Computed values

- YSc4 (I4/m), (110) surface, 15.5 Å film: r2SCAN calculated E_gap 0.00 eV
- Y2Rh5Zn2In (P4/mbm, tetragonal): r2SCAN calculated E_gap 0.00 eV
- SnSiP (Cmcm, orthorhombic): HSE06 calculated E_gap 0.00 eV
- Mn2FeGa3 (P4/mmm): r2SCAN calculated E_gap 0.00 eV
- Ga3In2Bi5 (I-4m2), +2.4% biaxial strain in the (100) plane: r2SCAN calculated E_gap 0.00 eV
- Rb3Np3TiS8 (R-3m): HSE06 calculated E_gap 0.35 eV
- SrTe2 (I4/mcm): r2SCAN calculated E_gap 0.56 eV
- orthorhombic Ru2Sn3: r2SCAN calculated E_gap 0.00 eV
- NiAs-type ScTe, -2.4% strain along the [11-20] axis, no transverse cell relaxation: HSE06 calculated E_gap 0.00 eV
- K2CuAgHf2Te6 (Amm2, orthorhombic): PBEsol calculated E_gap 0.00 eV
- Mn4Ni4GeSi3 (Pm, monoclinic): r2SCAN calculated E_gap 0.00 eV
- Ba4Se2BrCl3 (Cm, monoclinic): HSE06 calculated E_gap 4.22 eV
- Pt2Pb5 (R-3m), on the lattice of Pt2Sn5: HISS+SOC calculated E_gap 0.00 eV
- CuSbS (Pnma): r2SCAN calculated E_gap 0.00 eV
- C4H4Li2O6 (P21/c, monoclinic): HSE06 calculated E_gap 5.71 eV
- Y5O4(TeO3)2Cl3 (C2/m, monoclinic): HSE06 calculated E_gap 4.94 eV
- Pb5CdS6 (C2/m): revTPSS calculated E_gap 0.84 eV
- Cd2Zn4S3Se3 (P3m1, trigonal): r2SCAN calculated E_gap 1.20 eV
- CuCNSe (R3m, rhombohedral), keeping the CuCNS lattice: DD-r2SCANH calculated E_gap 3.18 eV
- SeOF2 (P21/m, monoclinic), under 1 GPa pressure: HSE06+D3 calculated E_gap 5.63 eV
- SrPdGa2 (R-3m, rhombohedral): r2SCAN calculated E_gap 0.00 eV
- Mg2PbS3 (P-3m1, trigonal): SCAN calculated E_gap 1.51 eV
- InAlPSb (P2221), on the lattice of InAlAsSb: HSEsol calculated E_gap 0.82 eV
- MgPd2Sb (Fm-3m, cubic): r2SCAN calculated E_gap 0.00 eV